Q: What does DFT-PBE give for hexagonal copper(II) selenide?
A: The unit-cell volume is 246.5 Å³ and the number of formula units Z is 6.